DFT results

[r2SCAN] K2RuOs3O12 (C2), 189Os Mössbauer spectrum: site-averaged isomer shift δ_IS referenced to a ¹⁸⁹Ir source = -0.73 mm/s